Calculations on V3Se2 [I4/mmm] with SCAN+rVV10 yield a conventional cell volume (10 atoms) of 166.2 Å³. Calculations on Hf3TiN4 [R-3m] with optB88-vdW yield a conventional cell volume (hexagonal axes) of 271.2 Å³ and a number of formula units Z of 3. With r2SCAN, we obtain for PmPd6Bi intermetallic [P4/mmm] a conventional cell volume of 140.3 Å³, a number of atoms in the cell of 8 and a volume per atom of 17.54 Å³. Calculations on TeSO [P-1] with r²SCAN+rVV10 yield a conventional cell volume (Z = 8) of 531.1 Å³. Calculations on KCd2BO3F2 [R32] with SevenNet-l3i5 (machine-learned potential) yield a conventional cell volume (hexagonal axes, 27 atoms) of 568.4 Å³. Calculations on CsKNaSb [R3m] with BEEF-vdW yield a conventional cell volume (hexagonal axes) of 518.2 Å³ and a number of atoms in the cell of 12. With PBEsol, we obtain for Zr4C3P [Pm-3m] a conventional cell volume (Z = 1) of 112.9 Å³. With r²SCAN+D4, we obtain for C8H6Br4 [P-1] a conventional cell volume of 265.4 Å³ and a number of formula units Z of 1. With r²SCAN+rVV10, we obtain for strontium indium chloride (Sr3In2Cl8) [C2/m] a conventional cell volume (Z = 2) of 908.2 Å³. Calculations on yttrium rhodium arsenide (Y2Rh5As2) [P4/mmm] with r2SCAN yield a conventional cell volume of 153.7 Å³, a number of atoms in the cell of 9 and a volume per atom of 17.08 Å³. With PET-OMat-S (machine-learned potential), we obtain for Ti4In2BO [P-3m1] a conventional cell volume (8 atoms) of 125.1 Å³. Calculations on platinum cobalt nickel silicide (PtCoNiSi6) [P3m1] with SevenNet-0 (machine-learned potential) yield a conventional cell volume (9 atoms) of 126.4 Å³.